## Bi3Se4 (R-3m)
r²SCAN+rVV10 results
plasma frequency: 3.10 eV
rms Fermi velocity: 5.40 ×10⁵ m/s
resistivity times mean free path: 30.4 ×10⁻¹⁶ Ω m²
lowest plasma frequency: 1.83 eV
highest plasma frequency: 3.57 eV
resistivity times mean free path along best axis: 24.7 ×10⁻¹⁶ Ω m²

## EuNpO₄ (R3̄m)
r²SCAN+U results
mean Bader basin volume (Eu): 14.6 Å³
mean Bader basin volume (Np): 14.4 Å³
mean Bader basin volume (O): 12.4 Å³

## PdAuSn₄ (P2₁/c)
r2SCAN results
mean Bader basin volume (Pd): 21.8 Å³
mean Bader basin volume (Au): 25.4 Å³
mean Bader basin volume (Sn): 23.7 Å³

## Li₆Eu₂P₅ (I4/mmm)
r2SCAN results
unscreened plasma energy of free electrons: 1.48 eV
least unscreened plasma energy over polarisations: 1.06 eV
lowest plasmon: 15.25 eV
sunlight absorbed by an opaque piece: 72 %
daylight through a 10 nm film: 58 %
width of hyperbolic range: 0.00 eV

## Y₈GeTe₄S₃ (R3̄m)
r²SCAN+rVV10 results
permittivity at 633 nm (ε1): 0.11
permittivity at 633 nm (ε2): 11

## TiInC (Pmmn)
r2SCAN results
density: 6.28 g/cm³
cohesive energy: 5.53 eV/atom
states at Fermi level: 0.24 per eV per atom

## cubic vacancy-ordered double perovskite rubidium hexaiodostannate
r²SCAN+rVV10 results
energy above hull: 11 meV/atom
cohesive energy: 2.54 eV/atom
density: 4.58 g/cm³
formation energy with spin-orbit coupling: -0.999 eV/atom

## LiTbSe₂ (R3̄m), Sm_Tb, in the growth that favours it most
r²SCAN with HSE06 band edges results
formation energy with Fermi level in mid gap: 0.04 eV